Simulation summary

Q: What does SevenNet-0 (machine-learned potential) give for PtFe5Pd (Cm)?
A: The unit cell volume is 178.8 Å³ and the number of formula units Z is 2.

Task: estimate the r²SCAN+SOC result for PtIr5Sc6 (Cmmm).
Answer: unit cell volume (24 atoms) 401.6 Å³

Q: What does PET-OMat-S+D3(BJ) (machine-learned potential) give for W2MoSe3Te3 (Cm)?
A: The unit cell volume is 395.8 Å³ and the number of atoms in the cell is 18.

Task: estimate the r²SCAN+U result for Pd2NiO5 (P-1).
Answer: unit cell volume (64 atoms) 663.7 Å³

Task: estimate the WC result for AgCaAs (F-43m).
Answer: unit cell volume (12 atoms) 271.1 Å³

Task: estimate the r²SCAN+rVV10 result for Cr3MnW2 (Amm2).
Answer: unit cell volume 152.8 Å³ and number of formula units Z 2

Task: estimate the GFN1-xTB (tight binding) result for Ga4N3As (P3m1).
Answer: unit cell volume (8 atoms) 125.2 Å³ and volume per atom 15.65 Å³

Q: What does r2SCAN meta-GGA give for CaNF (C2)?
A: The unit cell volume (48 atoms) is 634.6 Å³.

Task: estimate the DFT-LDA result for Pd3Mg2In (P-3m1).
Answer: unit cell volume 92.93 Å³, number of atoms in the cell 6 and volume per atom 15.49 Å³

Task: estimate the r2SCAN meta-GGA result for WRuOs (Cmcm).
Answer: unit cell volume (Z = 16) 694.6 Å³ and volume per atom 14.47 Å³

Q: What does PET-OMAD-S (machine-learned potential) give for AlGa3NP3 (Cm)?
A: The unit cell volume is 286.5 Å³ and the number of atoms in the cell is 16.

Task: estimate the DFT (PBE) result for antifluorite lithium sulphide (Fm-3m).
Answer: unit cell volume (12 atoms) 185.3 Å³